First-principles data

With r2SCAN, we obtain for C4CsKN6 (#15) a Cs-site Vzz of -6.92 ×10²¹ V/m², an asymmetry parameter of the electric field gradient at Cs of 0.52, an absolute value of the nuclear quadrupole coupling constant of cesium of 0.574 MHz, a highest-frequency Cs NQR line of 0.119 MHz, a K-site Vzz of -0.90 ×10²¹ V/m² and an asymmetry parameter of the electric field gradient at K of 0.99.
Calculations on Sc_i in scandium vanadate (ScVO4) (#63) with r2SCAN with HSE06 band edges (remark: further charges may be stable) yield an E_ZPL (hole capture, initial charge +2) of 2.99 eV.
Calculations on holes in Zn2SiO4-III (Pnma) with HSE06 with spin–orbit coupling yield a maximum power factor per unit relaxation time (PF/τ) at 300 K of 14 ×10¹⁰ W/(m K² s), a maximum power factor per unit relaxation time (PF/τ) at 600 K of 26 ×10¹⁰ W/(m K² s) and a maximum power factor per unit relaxation time (PF/τ) at 900 K of 31 ×10¹⁰ W/(m K² s).
Calculations on F2O4V3 (#7) with r2SCAN+U yield a mh* (5° from c) of 4.1 m_e, a hole effective mass along the b axis of 6.3 m_e and a hole effective mass at 5° from the normal to the bc plane of 11 m_e.
With r2SCAN, we obtain for La2MgRh3Ge4 (P-4m2) an elastic tensor component C11 of 170 GPa, an elastic tensor component C12 of 76.9 GPa, an elastic tensor component C13 of 95.1 GPa, an elastic tensor component C33 of 165 GPa, an elastic tensor component C44 of 54.9 GPa and an elastic tensor component C66 of 23.0 GPa.
Calculations on the YGa2/silicon (001) metal-semiconductor junction with r2SCAN yield an interfacial energy per unit area (γ_int) of 0.69 J/m^2.
With r2SCAN, we obtain for HfMn4Ti (#160) a shear elastic modulus of 89 GPa.
Calculations on Al_Mg in AgGaMg2S4 (#121) (in the growth that favours it most) with r2SCAN with HSE06 band edges (remark: further charges may be stable) yield a formation energy at the VBM for charge state +1 of -1.45 eV and a formation energy at the VBM for charge state -1 of 5.48 eV.
Calculations on CeMoN3 (#62) with r2SCAN yield a Mo-site Vzz of -3.57 ×10²¹ V/m², an asymmetry parameter of the electric field gradient at Mo of 0.42, an absolute value of the nuclear quadrupole coupling constant of molybdenum of 1.90 MHz and a highest-frequency Mo NQR line of 0.552 MHz.
With r2SCAN+U, we obtain for Ni2O6PoRb2 (#12) a Po–O nearest-neighbor distance of 2.07 Å, a Ni–O nearest-neighbor distance of 2.11 Å and a Rb–O nearest-neighbor distance of 2.79 Å.
With r2SCAN+rVV10, we obtain for Cu3N3Nb2S (#63) a theoretical density of 7.18 g/cm³, a ΔE vs. competing phases of 285 meV/atom, a cohesive energy of the solid of 5.29 eV/atom and a density of states at the Fermi level of 0.27 per eV per atom.
With r2SCAN+U+rVV10, we obtain for Br4Mn3O4Sb2 (#64) a theoretical electronic band gap of 2.11 eV.